Formula	Space group	Method	Remark	Result
gamma′-Fe3NPt	-	DFT (r2SCAN)	-	vibrational contribution to the entropy at 50 K 16.5 J/(mol K); vibrational contribution to the entropy at 100 K 50.0 J/(mol K); vibrational contribution to the entropy at 200 K 106.5 J/(mol K); vibrational contribution to the entropy at 298 K 147.0 J/(mol K); vibrational contribution to the entropy at 600 K 227.0 J/(mol K); vibrational contribution to the entropy at 1000 K 289.0 J/(mol K)
Pt2Pu2Sn	P4/mbm	DFT (r2SCAN)	-	E above hull 12 meV atom⁻¹; atomisation energy per atom 5.20 eV atom⁻¹; DOS(EF) 1.18 per eV per atom; bare Sommerfeld coefficient 13.85 mJ/(mol K²); volumetric mass density 14.59 g/cc; formation energy per atom including spin-orbit coupling -0.962 eV atom⁻¹
Ti4PdCu	P4/mmm	DFT (r2SCAN)	-	E above hull 9 meV atom⁻¹; atomisation energy per atom 4.73 eV atom⁻¹; DOS(EF) 0.43 per eV per atom; bare Sommerfeld coefficient 6.12 mJ/(mol K²); volumetric mass density 6.41 g/cc
Fe4Ga3Si	Im-3m	PBEsol+DMFT	-	Sommerfeld coefficient γ 46.656 mJ/(mol K²)
La4Sb5Sr	Immm	r²SCAN+rVV10	-	E above hull 52 meV atom⁻¹; atomisation energy per atom 4.68 eV atom⁻¹; DOS(EF) 0.50 per eV per atom; bare Sommerfeld coefficient 11.8 mJ/(mol K²); volumetric mass density 5.89 g/cc; formation energy per atom including spin-orbit coupling -1.407 eV atom⁻¹
InPtSn	F-43m	DFT (PBEsol)	-	direction-averaged CLTE at room temperature 11.26 10⁻⁶/K; heat-capacity-weighted average of the mode Grüneisen parameters at room temperature 1.960; heat capacity Cp at room temperature 75.00 J/(mol K); 298.15 K entropy 126.63 J/(mol K)
CuSn in which Pt and Bi respectively replace 3 of 10 Cu and 2 of 10 Sn atoms	-	DFT (r2SCAN)	-	ΔV/V on formation from the elements -6.29 %; heat of formation -0.207 eV/atom; energy above competing phases 0.038 eV/atom
B2CaRhRu	I-4m2	DFT (r2SCAN)	-	E above hull 42 meV atom⁻¹; atomisation energy per atom 5.78 eV atom⁻¹; DOS(EF) 0.33 per eV per atom; bare Sommerfeld coefficient 3.85 mJ/(mol K²); volumetric mass density 5.79 g/cc
Al4YZn	Cmcm	DFT (r2SCAN)	-	E above hull 95 meV atom⁻¹; atomisation energy per atom 3.58 eV atom⁻¹; DOS(EF) 0.37 per eV per atom; bare Sommerfeld coefficient 5.28 mJ/(mol K²); volumetric mass density 3.97 g/cc
Ca2Pt3CuAl4	P-4m2	DFT (r2SCAN)	-	E above hull 16 meV atom⁻¹; atomisation energy per atom 4.87 eV atom⁻¹; DOS(EF) 0.45 per eV per atom; bare Sommerfeld coefficient 10.7 mJ/(mol K²); volumetric mass density 7.51 g/cc; formation energy per atom including spin-orbit coupling -0.907 eV atom⁻¹
melt-quenched amorphous Hf24.2Al13.6O49.2N13.1	-	r²SCAN+rVV10	a learned potential made the glass	phonon entropy at room temperature 2.19 k_B per atom; zero-point energy 75.3 meV atom⁻¹
Al2Hf6Ni	P-62m	PBEsol+DMFT	-	Sommerfeld coefficient γ 21.888 mJ/(mol K²)
Al-doped PtGa (Al on 1/12 Ga sites)	-	DFT (r2SCAN)	-	ΔV/V on formation from the elements -13.2 %; heat of formation -0.712 eV/atom; energy above competing phases 0.00034 eV/atom
H6ThY3	R-3m	r²SCAN, harmonic, at constant volume	-	Cv (r2SCAN, harmonic, T = 298 K) 123 J/(mol K)
CaPdPtY	Amm2	DFT (r2SCAN)	-	E above hull 20 meV atom⁻¹; atomisation energy per atom 4.99 eV atom⁻¹; DOS(EF) 0.42 per eV per atom; bare Sommerfeld coefficient 3.96 mJ/(mol K²); volumetric mass density 7.94 g/cc; formation energy per atom including spin-orbit coupling -0.965 eV atom⁻¹
IrRh3	Pm-3m	PBEsol+DMFT	-	Sommerfeld coefficient γ 14.004 mJ/(mol K²)